NbAuAl in I4mm
functional: LDA
unit cell volume (6 atoms): 95.91 Å³
volume per atom: 15.98 Å³